Simulation summary

r2SCAN run on Rb3NpO4(OH)2·H2O in P21/c finished: number of electrons in occupied 2p states per O atom = 4.7, occupied O 2p band center relative to the valence band maximum = -2.12 eV, number of electrons in occupied 1s states per H atom = 0.3, occupied H 1s band center relative to the valence band maximum = -5.83 eV
r2SCAN run on Hf2MnIr in P4/mmm finished: V/N = 16.5 Å3/atom
r²SCAN+rVV10 run on amorphous Ge35Ga18Te26Se21 (remark: a learned potential made the glass) finished: ρ = 5.153 g/cm³, Young's modulus = 35.470 GPa, average coordination number = 3.207, mean bond length = 2.571 angstrom, energy of formation = -0.148 eV atom⁻¹
r2SCAN run on Ge₄NiSr₂Zn₃ in P4̄m2 finished: g(EF) = 0.40 per eV per atom
PBEsol run on Bi₂LuY in P4/mmm finished: elastic stiffness constant C33 = 148.2 GPa, elastic stiffness constant C44 = 21.94 GPa, isotropic Poisson ratio (VRH) = 0.258, longitudinal sound speed in the polycrystalline material = 3.337 km/s, transverse sound velocity vt of the polycrystalline aggregate = 1.905 km/s, ΘD (elastic) = 203.8 K
MACE-MPA-0 (machine-learned potential) run on Ba₂BiFeO₆ in Fm3̄m (remark: not the ground state) finished: G_Hill = 63.27 GPa, Young's modulus (Voigt–Reuss–Hill average) = 160.4 GPa, elastic stiffness constant C11 = 186.1 GPa, elastic stiffness constant C12 = 79.90 GPa, elastic stiffness constant C44 = 71.11 GPa, isotropic Poisson ratio (VRH) = 0.268
r²SCAN+rVV10 with HSE06 band edges run on BeTe₂Zn in Pmn2₁, vacant beryllium site (VBe) (remark: further charges may be stable) finished: unpaired-spin count for q = -1 = 1, unpaired-spin count for q = -2 = 0.00
r2SCAN run on Ag₃AlZn₃ in P6₃/m finished: compression modulus = 105 GPa
r²SCAN with HSE06 band edges run on wurtzite BeO in P63mc, Li on Be's site (remark: further charges may be stable) finished: unpaired-spin count for q = 0 = 1, unpaired-spin count for q = -1 = 0.00
r2SCAN run on Au₃Ca₄Zn in Pmm2 finished: single-crystal elastic constant C44 = 24.9 GPa, single-crystal elastic constant C55 = 19.5 GPa, single-crystal elastic constant C66 = 28.4 GPa
r²SCAN+rVV10 run on CdCl₆Rb₄ in R3̄c finished: number of electrons in occupied 4p states per Rb atom = 6.0, occupied Rb 4p band center relative to the valence band maximum = -8.43 eV, number of electrons in occupied 4d states per Cd atom = 10, occupied Cd 4d band center relative to the valence band maximum = -6.21 eV, number of electrons in occupied 3p states per Cl atom = 5.8, occupied Cl 3p band center relative to the valence band maximum = -0.83 eV
PET-OMat-S (machine-learned potential) run on CrNi₆Ta in Pmm2 finished: compression modulus = 207 GPa
r2SCAN run on ThRu4Sb12 in Im-3, 99Ru Mössbauer spectrum finished: Ru isomer shift relative to Ru metal = -0.50 mm/s, Ru quadrupole coupling constant = 0.38 mm/s, EFG Vzz (Ru) = 4.92 ×10²¹ V/m², Ru-site field-gradient asymmetry parameter = 0.00
r2SCAN run on InIr₂La₃Mg₃ in P6̄2m finished: average partial charge on lanthanum by Bader partitioning = 1.31 e, average partial charge on magnesium by Bader partitioning = 1.37 e, average partial charge on iridium by Bader partitioning = -2.61 e, average partial charge on indium by Bader partitioning = -2.81 e
r2SCAN run on BaHf₂O₅ in C2/m finished: centroid of the Ba-projected phonon DOS = 93 1/cm, centroid of the Hf-projected phonon DOS = 166 1/cm, centroid of the O-projected phonon DOS = 414 1/cm
PET-OMat-S+D3(BJ) (machine-learned potential) run on GeMg₂N₄Sn in Pmn2₁ finished: V/N = 12.8 Å3/atom